When a CsCOF3(010) slab in P2_1/c, No. 14 is calculated with r2SCAN+rVV10, the surface energy is 0.19 J/m².

When the (110) surface of Cu2GaAlSe2S2 in C2 (ending in Se over Al, from the bulk band edges) is calculated with r²SCAN, the conduction band minimum below the vacuum level is 3.91 eV.

We ran r2SCAN+rVV10 on RbLiUSe3 in P2_1/m, No. 11 and found that its total DOS at the Fermi energy calculated with SOC is 0.45 per eV per atom.

When trigonal Cs3Sb2Cl9 in P-3m1, No. 164 is calculated with r2SCAN+rVV10, the elastic constant C11 is 24.7 GPa, the elastic constant C12 is 9.4 GPa, the elastic constant C13 is 10.2 GPa, the elastic constant C33 is 32.7 GPa, the elastic constant C44 is 8.9 GPa and the elastic constant C14 is 0.7 GPa.